DFT results

According to GGA-PBEsol, O11 Sr1 Ta2 V2 (space group Cm) has a calculated minimum direct energy gap of 2.681 eV.
At the r²SCAN level, Cr1 O1 Te2 Y1 (space group C2/m) shows a volume per atom of 21.6 Å^3/atom.
According to r²SCAN, B3 Ba4 N6 Na1 (space group Im-3m) has a F_vib including zero-point energy at 50 K of 73 meV per atom, a F_vib including zero-point energy at 100 K of 70 meV per atom, a F_vib including zero-point energy at 200 K of 55 meV per atom, a F_vib including zero-point energy at 298 K of 31 meV per atom, a F_vib including zero-point energy at 600 K of -76 meV per atom and a F_vib including zero-point energy at 1000 K of -271 meV per atom.
At the r²SCAN + SOC level, holes in 6R-CaGe2 (space group R-3m) (remark: The undoped crystal's own electrons and holes change the coefficient by 10 μV/K or more up to 10²⁰ per cm³ at 300 K, up to 10²⁰ at 600 K and up to 10²⁰ at 900 K, and the second set's often at heavier doping and lower temperature too. Those values, of which some even have their sign reversed, hang on the overlap, and on giving electrons and holes the same relaxation time. r2SCAN can close a real gap. HSE06 gives these bands no gap) shows a thermopower at 300 K for a doping level of 1e+18 cm⁻³ of -45 μV K⁻¹, a thermopower at 300 K for a doping level of 1e+19 cm⁻³ of -45 μV K⁻¹, a thermopower at 300 K for a doping level of 1e+20 cm⁻³ of -40 μV K⁻¹ and a thermopower at 300 K for a doping level of 1e+21 cm⁻³ of 11 μV K⁻¹.
According to PBEsol+DMFT, Co4 Ga1 Ge2 Li1 (space group P4/mmm) has a largest persistent d-electron local moment in the paramagnet of 0.192 μB, a maximum short-time (τ = 0) d-shell moment of 1.363 μB and a mass enhancement factor of 1.471.
According to r²SCAN and r²SCAN+rVV10, N1 Sb1 Sr4 Te1 (space group Cmcm) has an ε(0) of 18.9.
At the r²SCAN level, Ga1 Mn1 Ru1 V1 (space group F-43m) shows a formation energy of -0.34 eV per atom.
At the r²SCAN level, Ca3 La1 Zn8 (space group P3m1) shows an interband part of Im ε(ω) at a photon energy of 3 eV of 7.0 and an interband part of Im ε(ω) at a photon energy of 5 eV of 6.0.
According to r²SCAN+rVV10, a body-centered cubic Li(111)/cubic SrHg(111) stack, lattice match 4 has a work of separation (WoS) of 1.29 J/m², a shortest interatomic distance across the interface of 2.63 Å and a work function of the film minus that of the substrate of -0.139 eV.
According to r²SCAN with HSE06 band edges, a Nd-for-Y substitution in Ag5 S6 Sr2 Y1 (space group C2/m) (under the most favorable growth conditions for the defect) has a defect formation energy of the 0 charge state for E_F at the valence band edge of -0.08 eV.
According to r²SCAN+rVV10 with HSE06 band edges, a Pb-for-Bi substitution in Bi3 La1 Te6 (space group P2_1/m) (site 2e, (x, y, z) = (0.6, 0.25, 0.15), μ limit with the lowest defect E_form) has a formation energy with the Fermi level at midgap of 0.13 eV.
According to HSE06, VNi5 (space group Cmmm) has a volume per atom of 10.7 Å^3/atom.
At the r²SCAN+rVV10 level, GeSi2 (space group I-4m2) shows a bulk elastic modulus of 91 GPa.
According to HSE06, Cu1 Sc1 Se2 (space group R3m) has an a-axis lattice thermal conductivity at 300 K (BTE, HSE06) of 2.65 W m-1 K-1, a lattice thermal conductivity κ_b at 300 K from HSE06 BTE calculations of 2.65 W m-1 K-1, a lattice thermal cond. κ_latt ∥ c (T = 300 K, HSE06, Boltzmann eq.) of 1.93 W m-1 K-1, a Λ_50 at 300 K (phonon BTE, HSE06) of 39.7 nm, an average isotopically pure lattice thermal conductivity at 300 K (BTE, HSE06) of 2.41 W m-1 K-1 and a 4-phonon scattering normalised by total scattering for heat-transporting modes at 300 K (phonon Boltzmann equation, HSE06 hybrid DFT) of 12.2 %.
According to r²SCAN+rVV10, a trigonal GeO2(10-10)/orthorhombic Si2N2O(100) stack has a shortest interatomic distance across the interface of 1.64 Å.
At the r²SCAN level, F5 Li1 Pd1 (space group C2/c) shows an electron DOS mass m_de of 4.8 m_0, an effective conduction band density of states (300 K) of 2.7e+20 per cm³, a gap to the next-higher conduction band of 1.75 eV, a m_h of 7.1 m_0, an effective hole mass for density of states calculations of 6.9 m_0 and an effective DOS N_v (T = 300 K) of 4.6e+20 per cm³.
At the r²SCAN, from the Fermi surface level, L12 Pd3Au (space group Pm-3m) shows a ⟨ω_p⟩ of 6.16 eV.
At the r²SCAN+rVV10 level, Cl4 Cs2 Yb1 (space group I4/mmm) shows a mean onsite force constant of the cesium atoms of 23 N/m, a mean onsite force constant of the ytterbium atoms of 114 N/m and a mean onsite force constant of the chlorine atoms of 48 N/m.
According to HSE06, O vacancy in amorphous Sc2O3 (mean over sites) (remark: this method missed its lab check; a learned potential made the glass) has an ε_vert(+2→+1) − E_VBM of 5.20 eV, a vertical charge transition level below the CBM, charge +2 to +1 of 0.31 eV, an ε_vert(+1→+2) − E_VBM of 2.81 eV, a vertical charge transition level below the CBM, charge +1 to +2 of 2.68 eV, an ε_vert(+1→0) − E_VBM of 5.20 eV and a vertical charge transition level below the CBM, charge +1 to 0 of 0.29 eV.
According to optB88-vdW, Cd1 Cu2 Mg2 (space group I4/mmm) (remark: without LO-TO splitting) has a highest-frequency Γ mode without LO–TO splitting of 358 1/cm.
At the r²SCAN with HSE06 band edges level, a N-for-O substitution in PbSb2O6-type calcium metaantimonate (space group P-31m) (remark: further charges may be stable) shows a zero-phonon transition energy for hole capture by the q = -1 defect of 3.10 eV, a Franck-Condon shift d_FC for capture of a hole by a center of charge -1 of 1.12 eV, a mean energy of the phonons coupled to hole capture by a centre of charge -1 of 59 meV, a Huang–Rhys factor S (lower bound, hole capture, q = -1) of 19.1, a classical hole capture barrier from the configuration coordinate diagram (initial charge -1) of 0.87 eV and a luminescence band maximum for radiative capture of a hole by the defect with charge -1 of 1.97 eV.
At the r²SCAN+U level, F7 Li1 Mn3 (space group Cmcm) shows an energy separation to the next valence band of the same spin of 0.00 eV.
At the optB86b-vdW level, BiSe2 (space group C2/m) shows an E_exfol of 28.9 meV/Å^2.
At the GGA-PBEsol level, Pt5Cd (space group Cmmm) shows a formation energy of -0.14 eV per atom.